Q: What does PBE+D3(BJ) give for a neutral tellurium monovacancy (next to 3 Sb) in Hg2Sb2Te5 (P-3m1, no. 164) (36-atom cell)?
A: The average outward breathing displacement of the defect's nearest neighbours is -0.101 angstrom and the largest host-atom relaxation distance is 0.305 angstrom.

Task: estimate the DFT (PBEsol) result for a neutral magnesium monovacancy in MgSiO3 (C2/m, no. 12) (30-atom cell).
Answer: average outward breathing displacement of the defect's nearest neighbours 0.014 angstrom and largest host-atom relaxation distance 0.223 angstrom

Q: What does DFT (PBE) give for a neutral sulfur monovacancy (site 2 of 2) in Ga2Se2S (P1, no. 1) (30-atom cell)?
A: The average outward breathing displacement of the defect's nearest neighbours is -0.064 angstrom and the largest host-atom relaxation distance is 0.724 angstrom.

Q: What does DFT-LDA give for a neutral titanium monovacancy in Sr2TiMnO6 (I4/m, no. 87) (40-atom cell)?
A: The average outward breathing displacement of the defect's nearest neighbours is 0.136 angstrom and the largest host-atom relaxation distance is 0.145 angstrom.

Task: estimate the DFT (PBEsol) result for a neutral germanium monovacancy in GeC2Si5 (Amm2, no. 38) (32-atom cell).
Answer: average outward breathing displacement of the defect's nearest neighbours -0.278 angstrom and largest host-atom relaxation distance 0.426 angstrom

Q: What does DFT (PBE) give for a neutral nitrogen monovacancy (site 1 of 8) in SiGe5N8 (Pm, no. 6) (28-atom cell)?
A: The average outward breathing displacement of the defect's nearest neighbours is -0.076 angstrom and the largest host-atom relaxation distance is 0.332 angstrom.

Task: estimate the r2SCAN+D3(BJ) result for a neutral Se vacancy in HfSSe (P21/m) (24-atom cell).
Answer: average outward breathing displacement of the defect's nearest neighbours 0.340 angstrom and largest host-atom relaxation distance 0.361 angstrom

Task: estimate the DFT (r2SCAN) result for a neutral silicon monovacancy (site 4 of 4) in TiTaSi4 (P21/m, no. 11) (24-atom cell).
Answer: average outward breathing displacement of the defect's nearest neighbours -0.019 angstrom and largest host-atom relaxation distance 0.127 angstrom

Q: What does rev-vdW-DF2 give for a neutral Se vacancy in PbCdSSe (R3m) (28-atom cell)?
A: The average outward breathing displacement of the defect's nearest neighbours is -0.028 angstrom and the largest host-atom relaxation distance is 0.242 angstrom.

Q: What does DFT (PBEsol) give for a neutral germanium monovacancy (site 1 of 4) in W5Ge4Si6 (P1, no. 1) (30-atom cell)?
A: The average outward breathing displacement of the defect's nearest neighbours is -0.054 angstrom and the largest host-atom relaxation distance is 0.206 angstrom.

Task: estimate the DFT (PBEsol) result for a neutral Al vacancy in Cu2GaAlO4 (P-3m1) (32-atom cell).
Answer: average outward breathing displacement of the defect's nearest neighbours 0.156 angstrom and largest host-atom relaxation distance 0.159 angstrom

Q: What does DFT (PBE) give for a neutral gallium monovacancy (site 1 of 2) in Ga2AlSb3 (P3m1, no. 156) (24-atom cell)?
A: The average outward breathing displacement of the defect's nearest neighbours is -0.260 angstrom and the largest host-atom relaxation distance is 0.299 angstrom.

Task: estimate the r2SCAN+D3(BJ) result for a neutral niobium-on-titanium antisite in NbTiS4 (P-6m2, no. 187) (24-atom cell).
Answer: average outward breathing displacement of the defect's nearest neighbours 0.021 angstrom

Q: What does DFT-LDA give for a neutral germanium-on-tin antisite (4-fold site) in Sn2Si3C2Ge3 (Cm, no. 8) (30-atom cell)?
A: The average outward breathing displacement of the defect's nearest neighbours is -0.163 angstrom and the largest host-atom relaxation distance is 0.163 angstrom.

Q: What does DFT (PBEsol) give for a neutral zinc monovacancy (12-fold site) in SrZn13 (Fm-3c, no. 226) (28-atom cell)?
A: The average outward breathing displacement of the defect's nearest neighbours is -0.075 angstrom and the largest host-atom relaxation distance is 0.082 angstrom.